First-principles data

Compound, Space group, Functional, Result
rhombohedral AgPS₂, R-3, r²SCAN, me* in the ab plane 2.5 m0; effective mass of electrons along the crystallographic c axis 1.7 m0
triclinic C₁₀H₉ClO₃, P-1, r²SCAN+rVV10, electron effective mass in a direction tilted 19 degrees from the a axis 2.1 m0; electron mass 8° off the [11−1] direction 8.5 m0; me* at 27° from the (010) plane normal 28 m0
rhombohedral PaFeH₆, R-3m, r²SCAN, me* in the ab plane 6.2 m0; effective mass of electrons along the crystallographic c axis 5.4 m0
orthorhombic Ca₂MgS₃, Immm, r²SCAN, me* along a 0.39 m0; effective mass of electrons along the crystallographic c axis 0.42 m0; me*[010] 0.60 m0
IrSi3As2, P1, r²SCAN, electron mass 4° off the [101] direction 0.13 m0; me* at 27° from b 0.67 m0; electron mass 25° off the [11−1] direction 1.1 m0
rhombohedral CdIn₄P₄Se, R3m, r²SCAN+rVV10, me* in the ab plane 0.086 m0; effective mass of electrons along the crystallographic c axis 0.087 m0
rhombohedral Cs₂Cu₃HfF₁₂, R-3m, r²SCAN, me* in the ab plane 2.5 m0
monoclinic SrMg₅Br₁₂, C2/m, r²SCAN+rVV10, me* along a 0.29 m0; me*[010] 0.29 m0; out-of-plane (⊥ ab) electron effective mass m* 0.38 m0
monoclinic HgGe(PO₄)₂, C2/m, r²SCAN, electron effective mass along [101] 0.38 m0; me*[010] 0.64 m0; electron mass 4° off the [10−1] direction 0.67 m0
tetragonal Sr₂Ca₂Sb₂O, I4/mmm, r²SCAN+rVV10, me* in the ab plane 0.17 m0; effective mass of electrons along the crystallographic c axis 1.0 m0
triclinic Tl₂Cu₃(SeO₃)₆, P-1, r²SCAN, electron effective mass in a direction tilted 13 degrees from the a axis 2.6 m0; me* at 17° from the (010) plane normal 16 m0; electron effective mass me* at 14° from c 34 m0
triclinic C₃H₅NS₂, P-1, r²SCAN+rVV10, electron effective mass at 9° from the normal to the bc plane 1.8 m0; electron mass 7° off the [011] direction 3.8 m0; electron mass 15° off the [01−1] direction 7.9 m0
trigonal Rb₃RuO₅, P3₁21, r²SCAN, me* in the ab plane 9.3 m0
hexagonal LaPuCl₆, P-6, r²SCAN+rVV10, effective mass of electrons along the crystallographic c axis 5.5 m0
triclinic Ba₂Fe₇O₁₈, P-1, r²SCAN+U, electron mass 9° off the [111] direction 1.2 m0; electron mass 12° off the [1−11] direction 2.2 m0; electron mass 19° off the [10−1] direction 9.7 m0
Li5SbS4, Immm, r²SCAN, me* along a 0.23 m0; me*[010] 0.99 m0; effective mass of electrons along the crystallographic c axis 1.8 m0
triclinic La₂ZnCrO₆, P-1, r²SCAN+U, me* at 16° from b 2.4 m0; electron effective mass at 20° from the normal to the bc plane 6.9 m0; electron mass 23° off the [101] direction 31 m0
monoclinic Sr₂SiSe₂S₂, P2₁/m, r²SCAN+rVV10, me*[010] 0.48 m0; electron effective mass me* at 2° from c 0.96 m0; electron effective mass at 2° from the normal to the bc plane 2.3 m0
monoclinic NaAgZrSe₃, P2₁/m, r²SCAN, me*[010] 0.41 m0; electron effective mass in a direction tilted 4 degrees from the a axis 0.70 m0; effective electron mass at 4° to the ab-plane normal 3.8 m0
RbNaPbF6, P312, r²SCAN, me* in the ab plane 1.3 m0; effective mass of electrons along the crystallographic c axis 1.5 m0
triclinic C₅H₁₀BrN₃O, P-1, r²SCAN+rVV10, me* at 9° from the (010) plane normal 1.5 m0; electron mass 8° off the [101] direction 2.0 m0; electron mass 4° off the [10−1] direction 45 m0
Sr2YPaN4, P2/m, r²SCAN, electron effective mass along [101] 0.37 m0; me*[010] 0.39 m0; electron mass 3° off the [10−1] direction 1.3 m0
monoclinic Li₄PbSnO₆, C2, r²SCAN, me*[010] 0.47 m0; electron effective mass at 2° from the normal to the bc plane 0.48 m0; electron effective mass me* at 2° from c 0.57 m0
trigonal CoPd₂O₆, P-31m, r²SCAN+U+rVV10, me* in the ab plane 1.5 m0; effective mass of electrons along the crystallographic c axis 2.5 m0